Calculated properties

* monolayer SnO on Au(111): r2SCAN+rVV10 unrelaxed work of separation 1.069 J/m², spacing 2.381 Å, work function of the contact 5.172 eV, change of vacuum level on adding the sheet -1.489 eV
* V(100) contact to monolayer SnS₂: r2SCAN+rVV10 (remark: the sheet didn't stay whole) unrelaxed work of separation 9.125 J/m², spacing 1.12 Å, work function of the contact 3.879 eV, change of vacuum level on adding the sheet 1.878 eV
* Cu₃Au(111) contact to monolayer ZrSe₃: r2SCAN+rVV10 (remark: the sheet didn't stay whole) unrelaxed work of separation 1.420 J/m², spacing 2.40 Å, work function of the contact 4.808 eV, change of vacuum level on adding the sheet 0.078 eV
* monolayer SnSe2 on NbS2: r2SCAN+rVV10 unrelaxed work of separation 0.258 J/m², spacing 3.31 Å, work function of the contact 6.29 eV, change of vacuum level on adding the sheet -0.251 eV
* monolayer WSe2 on W(100): r2SCAN+rVV10 unrelaxed work of separation 1.66 J/m², spacing 2.39 Å, work function of the contact 4.21 eV, change of vacuum level on adding the sheet -0.0874 eV
* monolayer arsenene on Ga(010): r2SCAN+rVV10 (remark: the sheet didn't stay whole) unrelaxed work of separation 1.268 J/m², spacing 2.385 Å, work function of the contact 4.908 eV, change of vacuum level on adding the sheet -0.625 eV
* Ru(101̄1) contact to monolayer phosphorene: r2SCAN+rVV10 (remark: the sheet didn't stay whole) unrelaxed work of separation 4.820 J/m², spacing 1.676 Å, work function of the contact 5.109 eV, change of vacuum level on adding the sheet -0.685 eV
* TiSe₂ contact to monolayer PtTe₂: r2SCAN+rVV10 unrelaxed work of separation 0.288 J/m², spacing 3.40 Å, work function of the contact 5.52 eV, change of vacuum level on adding the sheet -0.631 eV
* monolayer SnSe2 on ZrC(100): r2SCAN+rVV10 unrelaxed work of separation 0.902 J/m², spacing 2.84 Å, work function of the contact 4.11 eV, change of vacuum level on adding the sheet 0.932 eV
* CuZn(110) contact to monolayer MoSSe (S side down): r2SCAN+rVV10 unrelaxed work of separation 0.669 J/m²
* Au(110) contact to monolayer antimonene: r2SCAN+rVV10 unrelaxed work of separation 1.088 J/m², spacing 2.36 Å, work function of the contact 5.062 eV, change of vacuum level on adding the sheet -0.803 eV
* Cu(111) contact to monolayer MoSe₂: r2SCAN+rVV10 unrelaxed work of separation 0.913 J/m², spacing 2.49 Å, work function of the contact 4.96 eV, change of vacuum level on adding the sheet -0.573 eV
* In(001) contact to monolayer TiS₃: r2SCAN+rVV10 unrelaxed work of separation 0.466 J/m², spacing 3.112 Å, work function of the contact 4.028 eV, change of vacuum level on adding the sheet 0.920 eV
* monolayer SnS on IrO2(110): r2SCAN+rVV10 (remark: the sheet didn't stay whole) unrelaxed work of separation 2.60 J/m², spacing 1.53 Å, work function of the contact 6.08 eV, change of vacuum level on adding the sheet -1.81 eV
* Rh(111) contact to monolayer phosphorene: r2SCAN+rVV10 (remark: the sheet didn't stay whole) unrelaxed work of separation 3.675 J/m², spacing 1.915 Å, work function of the contact 5.188 eV, change of vacuum level on adding the sheet -0.683 eV
* monolayer Bi2Te3 on RhTe2: r2SCAN+rVV10 unrelaxed work of separation 0.320 J/m², spacing 3.27 Å, work function of the contact 5.20 eV
* Ti₂CCl₂ contact to monolayer h-BN: r2SCAN+rVV10 unrelaxed work of separation 0.269 J/m², spacing 3.347 Å, work function of the contact 4.627 eV, change of vacuum level on adding the sheet -0.036 eV
* monolayer InSe on PtTe: r2SCAN+rVV10 unrelaxed work of separation 0.338 J/m², spacing 3.117 Å, work function of the contact 4.775 eV, change of vacuum level on adding the sheet -0.020 eV
* TaC(100) contact to monolayer ZrSe₂: r2SCAN+rVV10 unrelaxed work of separation 1.056 J/m², spacing 2.80 Å, work function of the contact 3.713 eV, change of vacuum level on adding the sheet 1.290 eV
* Rh(110) contact to monolayer ZrSe₂: r2SCAN+rVV10 (remark: the sheet didn't stay whole) unrelaxed work of separation 2.02 J/m², spacing 2.00 Å, work function of the contact 4.54 eV, change of vacuum level on adding the sheet 0.492 eV
* monolayer arsenene on Ir(111): r2SCAN+rVV10 unrelaxed work of separation 2.078 J/m², spacing 2.229 Å, work function of the contact 5.622 eV, change of vacuum level on adding the sheet -0.921 eV
* Ag(100) contact to monolayer SnS₂: r2SCAN+rVV10 unrelaxed work of separation 0.991 J/m², spacing 2.315 Å, work function of the contact 4.323 eV, change of vacuum level on adding the sheet 0.752 eV
* CoSi₂(111) contact to monolayer InSe: r2SCAN+rVV10 unrelaxed work of separation 0.326 J/m², spacing 3.024 Å, work function of the contact 5.109 eV, change of vacuum level on adding the sheet -0.373 eV
* monolayer BiOBr on Ir(111): r2SCAN+rVV10 unrelaxed work of separation 0.430 J/m², spacing 3.103 Å, work function of the contact 5.640 eV, change of vacuum level on adding the sheet -0.774 eV
* monolayer Bi2Te3 on Al(110): r2SCAN+rVV10 unrelaxed work of separation 0.663 J/m², spacing 2.558 Å, work function of the contact 4.149 eV
* Cr(110) contact to monolayer Bi₂Te₃: r2SCAN+rVV10 (remark: the sheet didn't stay whole) unrelaxed work of separation 3.39 J/m², spacing 2.17 Å, work function of the contact 4.90 eV, change of vacuum level on adding the sheet -0.480 eV
* monolayer GaS on Ag(100): r2SCAN+rVV10 unrelaxed work of separation 0.472 J/m², spacing 2.773 Å, work function of the contact 4.309 eV, change of vacuum level on adding the sheet -0.332 eV
* TaN(110) contact to monolayer InSe: r2SCAN+rVV10 (remark: the sheet didn't stay whole) unrelaxed work of separation 3.85 J/m², spacing 2.09 Å, work function of the contact 4.35 eV, change of vacuum level on adding the sheet 1.00 eV
* ZrC(100) contact to monolayer α-In₂Se₃ (tetrahedral In down): r2SCAN+rVV10 unrelaxed work of separation 0.419 J/m², spacing 3.159 Å, work function of the contact 4.053 eV, change of vacuum level on adding the sheet 1.460 eV
* NbS₂ contact to monolayer WSe₂: r2SCAN+rVV10 unrelaxed work of separation 0.379 J/m², spacing 3.175 Å, work function of the contact 6.292 eV, change of vacuum level on adding the sheet -0.891 eV
* monolayer WSSe (S side down) on Ti(10-10): r2SCAN+rVV10 (remark: the sheet didn't stay whole) unrelaxed work of separation 3.79 J/m², spacing 1.55 Å, work function of the contact 3.94 eV, change of vacuum level on adding the sheet 0.373 eV
* monolayer SnO on 1T-TaSe2: r2SCAN+rVV10 unrelaxed work of separation 0.247 J/m², spacing 3.50 Å, work function of the contact 4.82 eV